formula, space group, theory, result
Ga6Mg4Pt7, "Im-3m, no. 229", r2SCAN, volume of the conventional unit cell (34 atoms) 548.8 Å³
Ta3Ni4Be3Si2, C2/m, r2SCAN, volume of the conventional unit cell (24 atoms) 281.0 Å³; volume per atom 11.71 Å³
hcp Cd, -, PBE, unit cell volume 44.27 Å³; number of atoms in the cell 2
AlOsTa, "P4/nmm, no. 129", r2SCAN, unit-cell volume (6 atoms) 91.38 Å³
Fe2O6SrTi, "R3, no. 146", MACE-MPA-0 (machine-learned potential), volume of the unit cell (hexagonal axes) 353.7 Å³; number of atoms in the cell 30
Br4LaNa, "P2/c, no. 13", r2SCAN+rVV10, conventional cell volume (12 atoms) 403.2 Å³
Cd2SeTe, R3m, Stillinger-Weber (force field), "volume of the unit cell (hexagonal axes, 12 atoms) 368.8 Å³"
VHfCN, R3m, PET-OMat-S (machine-learned potential), "volume of the unit cell (hexagonal axes, Z = 3) 126.7 Å³; volume per atom 10.55 Å³"
AsLi3, "P6_3/mmc, no. 194", r2SCAN, unit cell volume (8 atoms) 126.8 Å³
CHfNZr, "R3m, no. 160", MACE-MPA-0 (machine-learned potential), cell volume (hexagonal axes) 147.2 Å³; number of atoms in the cell 12
O3PbSr, "C2/m, no. 12", PBEsol, unit cell volume (Z = 4) 326.7 Å³; volume per atom 16.34 Å³
GaN, "Cmc2_1, no. 36", PET-OMAD-S (machine-learned potential), unit cell volume (8 atoms) 91.05 Å³; volume per atom 11.38 Å³